Simulation summary

Experimentally, unstrained MgAl2O4 (Fd-3m) has a refractive index of 1.72 (mean index). G0W0+BSE gives MgAl2O4 (Cmcm) (+1% uniaxial strain along [001]) a refractive index at 589 nm with excitons of 1.768.
r2SCAN gives Sc6MoO12 (R-3) a field gradient Vzz (Sc) of -5.56 ×10²¹ V/m², a field gradient's asymmetry (Sc) of 0.53, a quadrupole coupling size (Sc) of 29.6 MHz, a highest NQR line (Sc) of 6.15 MHz, a field gradient Vzz (Mo) of 4.95 ×10²¹ V/m² and a field gradient's asymmetry (Mo) of 0.00.
r2SCAN+rVV10 gives K3Ba2PaS6 (C2/m) an elastic constant (C44) of 17.5 GPa, an elastic constant (C55) of 20.0 GPa, an elastic constant (C66) of 22.4 GPa, an elastic constant (C15) of -3.8 GPa, an elastic constant (C25) of 4.5 GPa and an elastic constant (C35) of -0.3 GPa.
HISS predicts that Si2H2Cl4 (P21/c) (at 2 GPa) has a calculated smallest direct gap of 6.311 eV.
r2SCAN+SOC predicts that electrons in PrAuGe (P63mc) (remark: The undoped crystal's own electrons and holes change the coefficient by 10 μV/K or more up to 10²¹ per cm³ at 300 K, up to 10²¹ at 600 K and up to 10²¹ at 900 K, and the second set's often at heavier doping and lower temperature too. Those values hang on the overlap, and on giving electrons and holes the same relaxation time. r2SCAN can close a real gap. In the DFT code and without spin-orbit coupling, HSE06 gives these bands no gap) has a Seebeck coefficient at 900 K (doping 1e+18 per cm³) of -14 μV/K, a Seebeck coefficient at 900 K (doping 1e+19 per cm³) of -15 μV/K, a Seebeck coefficient at 900 K (doping 1e+20 per cm³) of -16 μV/K and a Seebeck coefficient at 900 K (doping 1e+21 per cm³) of -25 μV/K.
PBEsol predicts that Y3ZnN (P4/mmm) has a bulk modulus of 83 GPa.
r2SCAN gives HfTiMo (Amm2) a net magnetic moment of 0.00 μB/atom.
LDA predicts that Cu2Sn3Pb (Pn-3m) has a volume of 21.9 Å³/atom.
r2SCAN predicts that La5Ir2AuIn2 (P4/mbm) has a formation energy of -0.74 eV/atom.
HSE06 predicts that ScAlF6 (R-3) has a calculated band gap of 9.41 eV.
rev-vdW-DF2 predicts that olivine-type LiNiPO4 (remark: without LO-TO splitting) has a highest zone-center phonon frequency of 1074 cm-1.
r2SCAN gives the (001) face of Ba(AsF6)(BF4) (Pnma) (terminated by half a layer of F, with 2 F, As, half a layer of F and 2 F beneath) an outer atoms move out from slab middle (F) of -1.26 Å.
r2SCAN+rVV10 gives CaSO4(010) (Cmcm) grown on LuN(100) (Fm-3m) a work of separation of 0.69 J/m², a shortest distance across of 2.31 Å and an interface dipole of -0.36 eV.
rev-vdW-DF2 predicts that IrZn2Ge (P63/mmc) has a density of states within about 0.2 eV of the Fermi level of 0.202 states/eV per atom.
r2SCAN gives MoCr2Si (P42/mmc) a net magnetic moment of 0.00 μB/atom.
r2SCAN+U+rVV10 predicts that CrVO2Cl2 (Pmm2) has a net magnetic moment of 0.50 μB/atom.